Computed values

- Rb2UI2Cl4 (I4/mmm, no. 139): r²SCAN+U Rb 4p electron count per atom (filled states) 6.0, centroid of the occupied Rb 4p PDOS (E_VBM = 0) -10.26 eV, U 6d electron count per atom (filled states) 2.3, U 5f electron count per atom (filled states) 2.8, centroid of the occupied U 5f PDOS (E_VBM = 0) -0.74 eV, I 5p electron count per atom (filled states) 5.4
- C8H16HgMnN12S8 (I-4, no. 82): r²SCAN+rVV10 Hg 5d electron count per atom (filled states) 10, centroid of the occupied Hg 5d PDOS (E_VBM = 0) -6.10 eV, Mn 3d electron count per atom (filled states) 5.2, centroid of the occupied Mn 3d PDOS (E_VBM = 0) -1.72 eV, C 2p electron count per atom (filled states) 2.0, centroid of the occupied C 2p PDOS (E_VBM = 0) -5.25 eV
- MgCoF4 (I-42m, no. 121): r²SCAN+U Co 3d electron count per atom (filled states) 7.1, centroid of the occupied Co 3d PDOS (E_VBM = 0) -2.03 eV, F 2p electron count per atom (filled states) 5.8, centroid of the occupied F 2p PDOS (E_VBM = 0) -3.89 eV
- Sn4SbSeS2 (P2/m, no. 10): r²SCAN+rVV10 Sn 5s electron count per atom (filled states) 1.8, centre of gravity of the occupied Sn 5s states with respect to the Fermi energy -6.15 eV, Sn 5p electron count per atom (filled states) 1.9, Sb 5s electron count per atom (filled states) 1.6, centre of gravity of the occupied Sb 5s states with respect to the Fermi energy -9.28 eV, Sb 5p electron count per atom (filled states) 3.5
- Ag2Ga2Al3 (P-1, no. 2): r2SCAN meta-GGA Al 3p electron count per atom (filled states) 2.1, centre of gravity of the occupied Al 3p states with respect to the Fermi energy -4.57 eV
- CrSn(PO4)2 (P21/m, no. 11): r²SCAN+U P 3p electron count per atom (filled states) 1.0, centroid of the occupied P 3p PDOS (E_VBM = 0) -7.98 eV, O 2p electron count per atom (filled states) 5.0, centroid of the occupied O 2p PDOS (E_VBM = 0) -5.77 eV
- Rb3PtO2 (Pnnm, no. 58): r²SCAN+rVV10 Rb 4p electron count per atom (filled states) 5.9, centroid of the occupied Rb 4p PDOS (E_VBM = 0) -12.12 eV, Pt 5d electron count per atom (filled states) 8.6, centroid of the occupied Pt 5d PDOS (E_VBM = 0) -2.67 eV, O 2p electron count per atom (filled states) 5.1, centroid of the occupied O 2p PDOS (E_VBM = 0) -3.37 eV
- La4AuAsSe2 (P2/m, no. 10): r²SCAN+rVV10 La 5d electron count per atom (filled states) 2.1, centre of gravity of the occupied La 5d states with respect to the Fermi energy -2.60 eV, La 4f electron count per atom (filled states) 0.2, centre of gravity of the occupied La 4f states with respect to the Fermi energy -2.53 eV, Au 5d electron count per atom (filled states) 9.5, centre of gravity of the occupied Au 5d states with respect to the Fermi energy -5.19 eV
- Tl2PtI5 (Fmmm, no. 69): r²SCAN+rVV10 Tl 6s electron count per atom (filled states) 1.9, centre of gravity of the occupied Tl 6s states with respect to the Fermi energy -5.16 eV, Tl 6p electron count per atom (filled states) 1.0, Pt 5d electron count per atom (filled states) 8.7, centre of gravity of the occupied Pt 5d states with respect to the Fermi energy -3.64 eV, I 5p electron count per atom (filled states) 5.1
- Pt2CuZn (Fm-3m): r2SCAN meta-GGA Pt 5d electron count per atom (filled states) 9.3, centre of gravity of the occupied Pt 5d states with respect to the Fermi energy -3.16 eV, Cu 3d electron count per atom (filled states) 9.8, centre of gravity of the occupied Cu 3d states with respect to the Fermi energy -2.37 eV, Zn 3d electron count per atom (filled states) 10, centre of gravity of the occupied Zn 3d states with respect to the Fermi energy -7.22 eV
- Sr2Ca3As3 (P63/mcm, no. 193): r²SCAN+rVV10 As 4s electron count per atom (filled states) 1.8, centre of gravity of the occupied As 4s states with respect to the Fermi energy -10.67 eV, As 4p electron count per atom (filled states) 4.9, centre of gravity of the occupied As 4p states with respect to the Fermi energy -2.62 eV
- CaLa5Te8 (I-4, no. 82): r²SCAN+rVV10 La 5d electron count per atom (filled states) 2.0, La 4f electron count per atom (filled states) 0.2, centre of gravity of the occupied La 4f states with respect to the Fermi energy -2.71 eV, Te 5s electron count per atom (filled states) 1.7, centre of gravity of the occupied Te 5s states with respect to the Fermi energy -12.15 eV, Te 5p electron count per atom (filled states) 4.6
- Mg14MnBi (P-6m2): r2SCAN meta-GGA Mn 3d electron count per atom (filled states) 5.6, centre of gravity of the occupied Mn 3d states with respect to the Fermi energy -3.52 eV, Bi 6s electron count per atom (filled states) 2.0, centre of gravity of the occupied Bi 6s states with respect to the Fermi energy -11.50 eV, Bi 6p electron count per atom (filled states) 4.7, centre of gravity of the occupied Bi 6p states with respect to the Fermi energy -3.38 eV
- Sc6NiAg2 (Amm2, no. 38): r2SCAN meta-GGA Sc 3d electron count per atom (filled states) 1.8, centre of gravity of the occupied Sc 3d states with respect to the Fermi energy -1.26 eV, Ni 3d electron count per atom (filled states) 8.8, centre of gravity of the occupied Ni 3d states with respect to the Fermi energy -2.41 eV, Ag 4d electron count per atom (filled states) 9.7, centre of gravity of the occupied Ag 4d states with respect to the Fermi energy -5.26 eV
- TiFe4Sn (F-43m, no. 216): r2SCAN meta-GGA Ti 3d electron count per atom (filled states) 3.0, centre of gravity of the occupied Ti 3d states with respect to the Fermi energy -1.85 eV, Fe 3d electron count per atom (filled states) 6.8, centre of gravity of the occupied Fe 3d states with respect to the Fermi energy -2.47 eV, Sn 5s electron count per atom (filled states) 1.4, centre of gravity of the occupied Sn 5s states with respect to the Fermi energy -8.65 eV
- Nb6MnRh (Pm-3, no. 200): r2SCAN meta-GGA Nb 4d electron count per atom (filled states) 4.2, centre of gravity of the occupied Nb 4d states with respect to the Fermi energy -2.11 eV, Mn 3d electron count per atom (filled states) 5.5, centre of gravity of the occupied Mn 3d states with respect to the Fermi energy -2.54 eV, Rh 4d electron count per atom (filled states) 8.1, centre of gravity of the occupied Rh 4d states with respect to the Fermi energy -3.26 eV
- Sr2Cu2GaAlO7 (Ima2, no. 46): r²SCAN+U Al 3p electron count per atom (filled states) 0.7, centroid of the occupied Al 3p PDOS (E_VBM = 0) -4.10 eV, O 2p electron count per atom (filled states) 5.2, centroid of the occupied O 2p PDOS (E_VBM = 0) -2.29 eV
- NaCd4As3 (R-3m, no. 166): r2SCAN meta-GGA Cd 4d electron count per atom (filled states) 10, centre of gravity of the occupied Cd 4d states with respect to the Fermi energy -9.01 eV, As 4s electron count per atom (filled states) 1.8, centre of gravity of the occupied As 4s states with respect to the Fermi energy -10.77 eV, As 4p electron count per atom (filled states) 4.6, centre of gravity of the occupied As 4p states with respect to the Fermi energy -2.45 eV
- Mg2CoNiAs2 (Ibam, no. 72): r2SCAN meta-GGA As 4p electron count per atom (filled states) 4.4, centre of gravity of the occupied As 4p states with respect to the Fermi energy -4.29 eV
- Sc2Pt2In3Ga (Cm, no. 8): r2SCAN meta-GGA Sc 3d electron count per atom (filled states) 1.7, centre of gravity of the occupied Sc 3d states with respect to the Fermi energy -1.96 eV, Pt 5d electron count per atom (filled states) 9.0, centre of gravity of the occupied Pt 5d states with respect to the Fermi energy -3.72 eV, In 5s electron count per atom (filled states) 1.1, centre of gravity of the occupied In 5s states with respect to the Fermi energy -6.28 eV
- MgTiRhIn (P4mm, no. 99): r2SCAN meta-GGA In 5p electron count per atom (filled states) 2.7, centre of gravity of the occupied In 5p states with respect to the Fermi energy -3.23 eV
- ScTa2Ru2 (Cmcm): r2SCAN meta-GGA Sc 3d electron count per atom (filled states) 1.8, centre of gravity of the occupied Sc 3d states with respect to the Fermi energy -2.44 eV, Ta 5d electron count per atom (filled states) 3.9, centre of gravity of the occupied Ta 5d states with respect to the Fermi energy -2.79 eV, Ru 4d electron count per atom (filled states) 7.4, centre of gravity of the occupied Ru 4d states with respect to the Fermi energy -3.10 eV
- AuCrS2 (R-3m, no. 166): r2SCAN meta-GGA Au 5d electron count per atom (filled states) 9.6, centroid of the occupied Au 5d PDOS (E_VBM = 0) -3.16 eV, Cr 3d electron count per atom (filled states) 4.7, centroid of the occupied Cr 3d PDOS (E_VBM = 0) -2.39 eV, S 3p electron count per atom (filled states) 4.7, centroid of the occupied S 3p PDOS (E_VBM = 0) -3.56 eV
- calcium fluorovanadate (P-1, no. 2): r2SCAN meta-GGA V 3d electron count per atom (filled states) 3.0, centroid of the occupied V 3d PDOS (E_VBM = 0) -2.78 eV, O 2p electron count per atom (filled states) 5.0, centroid of the occupied O 2p PDOS (E_VBM = 0) -1.68 eV, F 2p electron count per atom (filled states) 5.8, centroid of the occupied F 2p PDOS (E_VBM = 0) -2.39 eV